First-principles data

Formula, Symmetry, Method, Result
MgFeF4, P-1, r2SCAN+U, elastic tensor component C24 -20.5 GPa; elastic tensor component C25 -1.3 GPa; elastic tensor component C26 -8.7 GPa; elastic tensor component C34 -11.7 GPa; elastic tensor component C35 3.9 GPa; elastic tensor component C36 -13.4 GPa
La3Zn3Ga2, No. 63, r2SCAN, elastic tensor component C44 20.0 GPa; elastic tensor component C55 50.3 GPa; elastic tensor component C66 29.5 GPa
YMg11Pt, No. 12, r2SCAN, elastic tensor component C46 -0.8 GPa
ScAlV2O6, No. 1, r2SCAN+U, elastic tensor component C24 4.5 GPa; elastic tensor component C25 -8.7 GPa; elastic tensor component C26 -7.2 GPa; elastic tensor component C34 9.5 GPa; elastic tensor component C35 0.7 GPa; elastic tensor component C36 -4.7 GPa
Zn3(AsO4)2, No. 14, r2SCAN, elastic tensor component C44 31.8 GPa; elastic tensor component C55 46.6 GPa; elastic tensor component C66 45.2 GPa; elastic tensor component C15 10.4 GPa; elastic tensor component C25 4.0 GPa; elastic tensor component C35 2.0 GPa
Ba2PbF8, No. 8, r2SCAN, elastic tensor component C46 -2.1 GPa
YSe2S, Cmcm, r2SCAN+rVV10, elastic tensor component C44 16.2 GPa; elastic tensor component C55 74.1 GPa; elastic tensor component C66 16.2 GPa
BaLa2Ge2S8, No. 9, r2SCAN+rVV10, elastic tensor component C11 55.7 GPa; elastic tensor component C12 29.9 GPa; elastic tensor component C13 28.0 GPa; elastic tensor component C22 63.7 GPa; elastic tensor component C23 33.0 GPa; elastic tensor component C33 83.8 GPa
BiRuO4, No. 15, r2SCAN, elastic tensor component C46 -21.1 GPa
C10H7BrClNO, No. 2, r2SCAN+rVV10, elastic tensor component C44 7.0 GPa; elastic tensor component C55 10.9 GPa; elastic tensor component C66 7.1 GPa; elastic tensor component C14 0.9 GPa; elastic tensor component C15 2.4 GPa; elastic tensor component C16 3.3 GPa
LaPd4Sb, No. 65, r2SCAN, elastic tensor component C44 22.5 GPa; elastic tensor component C55 50.0 GPa; elastic tensor component C66 38.3 GPa
Ba2Y3Si2O8F5, No. 32, r2SCAN, elastic tensor component C44 46.7 GPa; elastic tensor component C55 43.0 GPa; elastic tensor component C66 54.1 GPa
Mg3Cu2Ga4, No. 12, r2SCAN, elastic tensor component C11 104 GPa; elastic tensor component C12 54.8 GPa; elastic tensor component C13 63.5 GPa; elastic tensor component C22 142 GPa; elastic tensor component C23 55.5 GPa; elastic tensor component C33 78.8 GPa
MgV4Ru5, P4/mmm, r2SCAN, elastic tensor component C11 378 GPa; elastic tensor component C12 148 GPa; elastic tensor component C13 137 GPa; elastic tensor component C33 315 GPa; elastic tensor component C44 104 GPa; elastic tensor component C66 108 GPa
SrZr(AsO4)2, No. 12, r2SCAN, elastic tensor component C46 -13.9 GPa
ScGeSi, Cmcm, r2SCAN, elastic tensor component C44 73.4 GPa; elastic tensor component C55 99.7 GPa; elastic tensor component C66 68.5 GPa
Ca2Bi2O2S3, No. 12, r2SCAN, elastic tensor component C11 92.0 GPa; elastic tensor component C12 44.1 GPa; elastic tensor component C13 34.2 GPa; elastic tensor component C22 123 GPa; elastic tensor component C23 29.9 GPa; elastic tensor component C33 103 GPa
Er2FeC4, No. 72, r2SCAN, elastic tensor component C11 342 GPa; elastic tensor component C12 148 GPa; elastic tensor component C13 51.8 GPa; elastic tensor component C22 214 GPa; elastic tensor component C23 70.9 GPa; elastic tensor component C33 376 GPa
HfNb2As, No. 63, r2SCAN, elastic tensor component C11 260 GPa; elastic tensor component C12 113 GPa; elastic tensor component C13 124 GPa; elastic tensor component C22 274 GPa; elastic tensor component C23 114 GPa; elastic tensor component C33 294 GPa
Mg3PdZn2, No. 65, r2SCAN, elastic tensor component C11 137 GPa; elastic tensor component C12 10.3 GPa; elastic tensor component C13 65.0 GPa; elastic tensor component C22 138 GPa; elastic tensor component C23 61.7 GPa; elastic tensor component C33 92.5 GPa
Zr3RhAl3Si2, P-62m, r2SCAN, elastic tensor component C11 217 GPa; elastic tensor component C12 105 GPa; elastic tensor component C13 109 GPa; elastic tensor component C33 239 GPa; elastic tensor component C44 103 GPa
PdCuZnAl, No. 216, r2SCAN, elastic tensor component C11 168 GPa; elastic tensor component C12 143 GPa; elastic tensor component C44 89.8 GPa
Ti3GeO8, No. 21, r2SCAN, elastic tensor component C11 321 GPa; elastic tensor component C12 150 GPa; elastic tensor component C13 185 GPa; elastic tensor component C22 233 GPa; elastic tensor component C23 150 GPa; elastic tensor component C33 321 GPa
SbSeBr, No. 62, r2SCAN+rVV10, elastic tensor component C11 29.8 GPa; elastic tensor component C12 13.2 GPa; elastic tensor component C13 18.5 GPa; elastic tensor component C22 61.9 GPa; elastic tensor component C23 12.9 GPa; elastic tensor component C33 25.8 GPa